Cd2 Hg1 S3 in Cc, monoclinic, Cd self-interstitial (Cd_i); r2SCAN+rVV10 with HSE06 band edges (remark: further charges may be stable); (2+/+) charge transition level above the VBM 1.48 eV; (2+/+) charge transition level below the CBM 0.05 eV; (+/0) charge transition level above the VBM 1.51 eV; (+/0) charge transition level below the CBM 0.01 eV
In2Ga2AlSb5 in I-4m2; DFT-PBEsol; lowest zone-center optical phonon frequency (negative if imaginary) 35.47 cm^-1; mean phonon thermal conductivity κph at a temperature of 300 K 10.84 W m⁻¹ K⁻¹; κL (⊥ c, 300 K) 12.38 W m⁻¹ K⁻¹; lattice thermal conductivity (κxx + κyy + κzz)/3 at 300 K with one isotope per element 10.93 W m⁻¹ K⁻¹